NiMn2Se4 (space group Fd-3m) by DFT (LDA) (remark: doubtful) -> total spin moment 5.7 μB/formula unit
CoCsNO4 (space group #33) by PBE+U -> total magnetic moment 0.00 μB/formula unit
rock-salt CNb (space group #225) by DFT-PBE -> total magnetic moment per formula unit 0.00 μB
Cu2InNiF8 (space group Cmmm) by r2SCAN+rVV10 (remark: doubtful: the cells may be in different spin or electronic states, so their differences needn't come from the stated change; another spin order may be lower) -> total spin moment 3.0 μB per formula unit
Na2LaBiTe4 (space group C2/m) by r2SCAN+rVV10 -> net magnetic moment 0.00 μB per formula unit
CoMn2Si (space group #216) by DFT-PBEsol (remark: doubtful: a reported test of magnetic order or of stability may not show what is said of it) -> magnetic moment 3.00 μB/formula unit
HYZn (space group #129) by DFT-PBEsol -> magnetic moment 0.00 μB/formula unit
MnNiO8S2 (space group #164) by mTASK (remark: another spin order may be lower) -> magnetic moment per formula unit 7.00 μB
Pb4SnTe5 (space group #166) by r2SCAN+rVV10 -> net moment per formula unit 0.00 μB
MoO6SbSc (space group #61) by r2SCAN+rVV10 -> magnetic moment 0.00 μB/formula unit
GeIrNa2O6 (space group #14) by DFT-r2SCAN -> net moment per formula unit 0.00 μB
TiTeSe (space group P21/m) by DFT-r2SCAN -> magnetic moment 0.00 μB/formula unit
Cu16PbSi7Te32Zn8 (space group #111) by HSEsol -> magnetic moment 0.00 μB/formula unit
BeCo5MnSi (space group #123) by DFT-r2SCAN -> magnetic moment 9.90 μB/formula unit
VPt2Se4Te2 (space group C2/m) by DFT-PBE (remark: another spin order may be lower) -> magnetic moment 1.61 μB/formula unit
Co3S5Ti (space group #8) by r2SCAN+rVV10 -> total spin moment per formula unit 0.00 μB
B2 FeRh (space group #221) by DFT-PBEsol -> magnetic moment 4.20 μB/formula unit
Cu4Pd4Th3 (space group #71) by DFT-PBEsol -> net magnetic moment 0.00 μB per formula unit
AlPt6Ta (space group #123) by DFT-r2SCAN -> total spin moment 0.00 μB/formula unit
CuSbTe2 (space group #62) by DFT-r2SCAN -> magnetic moment 0.00 μB per formula unit
Pb2CdWO6 (space group Pmn21) by r2SCAN+rVV10 -> magnetic moment 0.00 μB/formula unit
B3Fe5 (space group #140) by DFT-r2SCAN -> total spin moment 11.56 μB/formula unit
NaCuMnSe2 (space group Cm) by DFT-HSE06 -> total magnetic moment 0.00 μB per formula unit
Au5Mn3 (space group #12) by DFT-r2SCAN -> net moment 0.00 μB per formula unit
CeNa2S4U (space group #10) by DFT-r2SCAN -> net moment 4.0 μB/formula unit
Cl6MoTl2 (space group #139) by r2SCAN+U+rVV10 -> net magnetic moment per formula unit 0.00 μB
Li2CeNpF8 (space group I-4) by r2SCAN+U -> magnetic moment per formula unit 0.00 μB
AgPt4 (space group #139) by DFT-r2SCAN -> net moment 1.19 μB per formula unit
Al4W (space group #8) by DFT-r2SCAN -> net moment 0.00 μB/formula unit
YHf3N5 (space group Cm) by DFT-r2SCAN -> total magnetic moment 0.00 μB per formula unit
Al4CoCu3 (space group #123) by r2SCAN+rVV10 (remark: other calculations of this phase find no net moment) -> magnetic moment 0.68 μB per formula unit
Ti3V (space group #225) by DFT-r2SCAN -> magnetic moment 5.63 μB per formula unit